Simulation summary

formula  space group  method  remark  result
SnAuLi2  No. 216  r2SCAN  -  density 8.05 g/cm³; energy above competing phases -56 meV/atom; cohesive energy 3.01 eV/atom; states at Fermi level 0.24 per eV per atom
Ni2ZnIn  Fm-3m  PBEsol  -  density 9.34 g/cm³; energy above competing phases 69 meV/atom; states at Fermi level 0.52 per eV per atom
Re3Ni34O40  No. 139  r2SCAN+U  -  density 7.14 g/cm³; energy above competing phases 70 meV/atom
Ge2STe3  No. 8  rVV10  -  density 4.714 g/cm³; mean distance to the nearest neighbour 2.490 Å; lattice constant a 11.61 Å; lattice constant b 6.435 Å; lattice constant c 6.248 Å; β of the conventional cell 122.2 °
MnCo3B4  Pm  r2SCAN  -  density 7.30 g/cm³; energy above competing phases 56 meV/atom; cohesive energy 5.55 eV/atom; states at Fermi level 0.44 per eV per atom
melt-quenched amorphous (ZrO2)0.678(Ta2O5)0.13(GeO2)0.192  -  r2SCAN+rVV10  a learned potential made the glass  density 5.909 g/cm³; Young's modulus 115.410 GPa; mean coordination of the cations 5.968; mean bond length 2.057 Å; formation energy -3.177 eV/atom
melt-quenched amorphous Si0.9Sr0.1O1.051N0.566  -  a learned potential  -  density 2.822 g/cm³; number density 75.666 atoms/nm³; mean coordination of the cations 4.301
hexagonal YPdAl  P-62m  r2SCAN  -  density 6.19 g/cm³